## Ca2RuZn3 [R-3m]
r2SCAN results
Ca 3d partial density of states at the Fermi level per eV per Ca atom: 0.44
Ru 4d partial density of states at the Fermi level per eV per Ru atom: 0.56
Zn 3d partial density of states at the Fermi level per eV per Zn atom: 0.008

## CuSb [P6_3/mmc]
r2SCAN results
400–700 nm absorption cross section per volume of a sphere in water in the small-particle limit: 15 μm²/μm³
700–1350 nm absorption cross section per volume of a sphere in water in the small-particle limit: 1.8 μm²/μm³

## Ti2P [Pnma]
r2SCAN results
shear modulus G: 93 GPa
Young's modulus: 234 GPa

## LiAgSc2Te4 [I-4]
r2SCAN results
lowest zone-centre optic mode frequency (negative when imaginary): 34.31 cm⁻¹
relative permittivity εr (electronic contribution, averaged over directions): 6.379
orientationally averaged refractive index in the long-wavelength limit: 2.526
birefringence (ne − no): -0.006

## WB2/N-terminated diamond(111) interface
r2SCAN results
interface energy: 2.75 J m⁻²

## CoPdNi (100) [C2/m], film thickness 21.3 Å
PBEsol results
vacuum work function: 4.88 eV

## UCu4Al8 [I4/mmm]
r2SCAN results
first-neighbor distance r(Cu–Cu): 2.54 Å
first-neighbor distance r(Cu–Al): 2.55 Å
first-neighbor distance r(Al–Al): 2.68 Å
first-neighbor distance r(U–Al): 3.05 Å

## ScAgSn [Ima2]
Meep, on r2SCAN results
wire-grid extinction ratio (ER) at λ = 365 nm: 28.8 dB
wire-grid polarizer transmittance at 365 nm: 66 %

## Ca2AuP2 [C2/m]
HSE06 results
bandgap calculated with spin–orbit coupling (SOC): 0.00 eV

## Ag2ZnAl3 [P4/mmm]
r2SCAN results
400–700 nm absorption cross section per volume of a sphere in water in the small-particle limit: 9.2 μm²/μm³
700–1350 nm absorption cross section per volume of a sphere in water in the small-particle limit: 1.2 μm²/μm³

## Zr6Ru7Ga16 [Fm-3m]
r2SCAN results
number of 4d electrons per zirconium atom in filled states: 3.1
mean energy of the filled zirconium 4d states measured from the Fermi level: -2.35 eV
number of 4d electrons per ruthenium atom in filled states: 7.5
mean energy of the filled ruthenium 4d states measured from the Fermi level: -2.43 eV
number of 4s electrons per gallium atom in filled states: 1.0
mean energy of the filled gallium 4s states measured from the Fermi level: -7.27 eV

## Hf2N2S [P-3m1], at 600 K
r2SCAN results
phononic part of the thermal conductivity: 6.5 W/(m K)
isotopically pure lattice thermal conductivity: 6.5 W/(m K)
phonon thermal conductivity for a grain size of 100 nm: 4.7 W/(m K)
phonon thermal diffusivity Dph: 2.4 mm²/s
volumetric heat capacity at constant volume: 2.71 MJ/(m³ K)
heat-capacity-weighted anharmonic phonon linewidth as a percentage of frequency: 2.3

## K2Tl2IrO6 [C2/m]
r2SCAN results
density of electronic states at εF: 0.25 per eV per atom

## Mg3Ni7B2 [R-3m]
r2SCAN results
reflectivity (450 nm): 49 %
reflectivity (550 nm): 62 %
reflectivity (633 nm): 64 %
reflectivity (650 nm): 64 %

## Ti3Rh4Au [P4/mmm]
r2SCAN results
real part of the dielectric function at 633 nm: 7.5
ε2 at 633 nm: 34

## I41/a AgTcO4(112) on P2/c InTaO4(010)
r2SCAN+rVV10 results
work of separation: 0.70 J m⁻²
minimum distance across the interface d_min: 2.19 Å
potential step due to the interface dipole: 0.24 eV

## YCoB2 [Pnma], temp. 300 K
r2SCAN results
κL along a: 24 W/(m K)
lattice contribution to the b-axis thermal conductivity: 28 W/(m K)
lattice part of the thermal conductivity along c: 26 W/(m K)

## Fe2Al3Ga [Fd-3m]
SevenNet-l3i5 (machine-learned potential) results
enthalpy of formation: -0.31 eV/atom

## Dy2OS2 [Pnma]
r2SCAN results
electron DOS effective mass: 0.62 mₑ
Nc at 300 K: 1.2e+19 cm⁻³
energy of the next conduction band above the lowest one: 0.05 eV
hole effective mass: 1.5 mₑ
hole DOS effective mass: 1.6 mₑ
Nv at 300 K: 5.3e+19 cm⁻³

## InTe5 [Cm], P_{i} defect
r2SCAN+rVV10 results
binding energy Eb of one inserted P atom: -0.44 eV
relaxation volume Ω_rel of an interstitial phosphorus atom: 50.8 Å3
change in total magnetization of the cell upon insertion of one P atom: 0.00 μ_B

## PI5 [P4/nmm]
rev-vdW-DF2 results
remark: doubtful
near-Fermi-level density of states (DOS, window half-width ≈ 0.4 eV): 0.766 states/eV per atom

## Cu2CrSe4 [I-42m], 2D form, thickness of 3 layers
HLE17 results
surface electron affinity χ: 6.45 eV

## Hf2CSb [R-3m]
r2SCAN results
Hf 5d partial density of states at the Fermi level per eV per Hf atom: 0.51
C 2p partial density of states at the Fermi level per eV per C atom: 0.091
Sb 5s partial density of states at the Fermi level per eV per Sb atom: 0.021
Sb 5p partial density of states at the Fermi level per eV per Sb atom: 0.61

## NaBiCl6 [R-3m]
HSE06 results
enthalpy of formation: -0.76 eV/atom

## Li6TaBiO8 [Fmm2], -2% axial strain in the [010] direction
GW (G0W0 from PBEsol) results
calculated energy gap: 4.32 eV

## La2Zr2O7 [Fd-3m], N on O's site, site 48f at 0.42 0.12 0.12
r2SCAN with HSE06 band edges results
number of singly occupied orbitals in the +3 charge state: 0.00
number of singly occupied orbitals in the +2 charge state: 1
number of singly occupied orbitals in the +1 charge state: 0.00
number of singly occupied orbitals in the -1 charge state: 0.00

## Mn2Co5Be [Amm2]
r2SCAN results
volumetric mass density: 7.83 g/cm³
energy relative to competing phases: 72 meV atom⁻¹
E_coh: 4.32 eV/atom
electronic density of states at the Fermi level N(EF): 0.71 per eV per atom

## HfRh6Al5 [Cmmm]
r2SCAN results
volume: 13.9 Å^3/atom

## Cu4MnSe4 [I-42m]
r2SCAN results
remark: metallic, and in good metals electrons carry most of the heat
ratio of bulk modulus to shear modulus: 2.62
P-wave velocity VP: 4.15 km s⁻¹
transverse acoustic velocity: 2.08 km s⁻¹
vm: 2.34 km s⁻¹
characteristic Debye temperature Θ: 259 K
minimal lattice thermal conductivity (k_min): 0.64 W/(m K)

## Zr2GaSn [P2_1/m]
r2SCAN results
shear modulus G: 60.5 GPa
Young's modulus: 154 GPa
Poisson's ratio (μ): 0.27
volumetric mass density: 7.30 g/cm³
inverse volume compressibility: 113 GPa
universal anisotropy: 1.3

## Sr2Mn2Si2C [C2/m]
r2SCAN results
compression modulus: 64 GPa

## CoRuCu10 [Cm], ordered, space group Imm2
HSE06 results
near-Fermi-level density of states (DOS, window half-width ≈ 0.4 eV): 0.307 states/eV per atom
spin polarization near the Fermi level: 4.94 %
largest atomic spin magnetic moment: 2.196 μ_B